1. Pb1 Ra1 Se2 (No. 25): r2SCAN+rVV10 electron effective mass along c 0.25 m₀, electron effective mass along [100] 0.32 m₀, m_e* along b 0.92 m₀
2. Cl8 Pb1 Pu1 Tl2 (No. 10): r2SCAN+rVV10 m_e* (2° from [101]) 18 m₀